At the r²SCAN + spin-orbit coupling level, electrons in SrCa(O2)2 (C2/m) shows a highest power factor over relaxation time (300 K) of 27 ×10¹⁰ W/(m K² s), a highest power factor over relaxation time (600 K) of 55 ×10¹⁰ W/(m K² s) and a highest power factor over relaxation time (900 K) of 81 ×10¹⁰ W/(m K² s). At the r²SCAN + spin-orbit coupling level, p-type carriers in LuCuO2 (lutetium copper oxide) (P63/mmc, hexagonal) shows a highest power factor over relaxation time (300 K) of 42 ×10¹⁰ W/(m K² s), a highest power factor over relaxation time (600 K) of 59 ×10¹⁰ W/(m K² s) and a highest power factor over relaxation time (900 K) of 66 ×10¹⁰ W/(m K² s).